| Crystal | Space group | Functional | Remark | Result |
|---|---|---|---|---|
| Hf4InB2P | P-6m2 | optB88-vdW | - | cell volume V (Z = 1) 141.3 Å³; volume per atom 17.66 Å³ |
| wolframite-type MgMoO4 | P2/c | MACE-MPA-0 (machine-learned potential) | - | cell volume V (Z = 2) 136.8 Å³ |
| orthorhombic InCaCl3 | Cmcm | vdW-DF-cx | - | cell volume V (20 atoms) 551.6 Å³; volume per atom 27.58 Å³ |
| hexagonal Ti4AuN2S | P-6m2 | r2SCAN meta-GGA | - | cell volume V 101.8 Å³; number of formula units Z 1 |
| rock salt aluminum nitride | - | PET-OMAD-S+D3(BJ) (machine-learned potential) | - | cell volume V 64.83 Å³; number of formula units Z 4; volume per atom 8.104 Å³ |
| monoclinic barium orthotitanate | - | r2SCAN meta-GGA | - | cell volume V (Z = 4) 497.6 Å³ |
| tetragonal La2O2Te (lanthanum oxytelluride) | I4/mmm | r2SCAN meta-GGA | - | cell volume V 224.0 Å³; number of formula units Z 2 |
| monoclinic Ge2Te3 | C2 | r2SCAN meta-GGA | - | cell volume V (20 atoms) 719.4 Å³ |
| hexagonal Ni7Hf | P-6m2 | HSE06 hybrid DFT | doubtful: the cell isn't fully relaxed | cell volume V 98.06 Å³; number of formula units Z 1 |
| orthorhombic ThAu2Cl6 | Ibam | r²SCAN+rVV10 | - | cell volume V (36 atoms) 1006 Å³; volume per atom 27.95 Å³ |
| Cs2Co2O5 | P321 | r²SCAN+U | - | cell volume V (Z = 1) 214.7 Å³ |
| orthorhombic Ga2InSb3 | C222 | DFT (PBEsol) | - | cell volume V (Z = 4) 732.1 Å³; volume per atom 30.50 Å³ |
| tetragonal SnTl2Sb | P4/nmm | r2SCAN meta-GGA | - | cell volume V (Z = 2) 240.2 Å³ |
| orthorhombic ScHO2 | Cmc21 | rev-vdW-DF2 | - | cell volume V 169.3 Å³; number of formula units Z 4 |
| monoclinic CaBa2GeTe4 | P2/m | r2SCAN meta-GGA | - | cell volume V 292.7 Å³; number of atoms in the cell 8 |
| orthorhombic perovskite lanthanum scandate | - | DFT (PBEsol) | - | cell volume V 261.3 Å³; number of formula units Z 4 |